formula & space group & system & functional & remark & result \\
\hline
hexagonal bismuth orthophosphate & No. 152 & - & DFT-r2SCAN & - & electron density-of-states effective mass 2.1 m₀; 300 K effective density of conduction-band states N$_C$ 7.8e+19 cm^-3; splitting between the lowest and second-lowest conduction bands 0.18 eV; hole effective mass 3.8 m₀; hole DOS effective mass 6.1 m₀; effective valence band density of states (300 K) 3.8e+20 cm^-3 \\
La2PtAu3 & Pmm2 & - & DFT-r2SCAN & - & unscreened Drude plasma energy 4.52 eV; smallest principal Drude plasma energy ħω_p 3.93 eV; lowest plasmon excitation energy 10.77 eV; −ε′/ε″ (633 nm) 0.17; solar absorptance of an opaque sample 46 %; visible light transmission (VLT) through a 10 nm film 43 % \\
monoclinic Bi$_2$BaB$_4$O$_{10}$ & No. 14 & V$_{O}$, crystallographic site 4e, x/a = 0.44, y/b = 0.12, z/c = 0.41 & r2SCAN with HSE06 band edges & further charges may be stable & zero-phonon line energy E$_{ZPL}$ for capture of a hole by the defect with charge +1 2.63 eV; Franck–Condon shift for hole capture at charge +1 1.53 eV; mean phonon energy ħω for hole capture at q = +1 39 meV; classical barrier for nonradiative hole capture in charge state +1 0.20 eV; E$_{em}$ (radiative h⁺ capture, initial charge +1) 1.10 eV; spectral width of the emission at T = 300 K (h⁺ capture, initial q = +1) 0.72 eV \\
amorphous Ga$_{0.6}$Sn$_{0.4}$O$_{1.7}$ & - & - & r2SCAN+rVV10 & a learned potential made the glass & average Z*(Ga) 3.05 e; average Z*(O) -2.03 e; average Z*(Sn) 4.05 e \\
monoclinic ordered CuAlS$_{1.5}$Te$_{0.5}$ & No. 5 & under biaxial strain of +2.25% in the (100) plane, other dimensions fixed & DFT-PBEsol & - & lowest ω$_{opt}$(Γ) (< 0 if imaginary) 71.66 cm-1 \\
SrSi6N8 & Imm2 & - & DFT-r2SCAN & - & m$_h$* (Fröhlich model) 1.8 m₀; Frohlich mass (electron) 1.9 m₀ \\
tetragonal HfMn$_2$Si$_2$ (hafnium manganese silicide) & No. 139 & - & DFT-r2SCAN & - & stiffness matrix element C$_{11}$ 244 GPa; stiffness matrix element C$_{12}$ 162 GPa; stiffness matrix element C$_{13}$ 99.6 GPa; stiffness matrix element C$_{33}$ 271 GPa; stiffness matrix element C$_{44}$ 112 GPa; stiffness matrix element C$_{66}$ 144 GPa \\
amorphous silicon boron calcium oxynitride (Si$_{0.88}$B$_{0.06}$Ca$_{0.06}$O$_{0.456}$N$_{0.969}$) & - & - & r2SCAN+rVV10 & a learned potential made the glass & longitudinal acoustic velocity 8.75 km s⁻¹; shear wave velocity 5.06 km s⁻¹ \\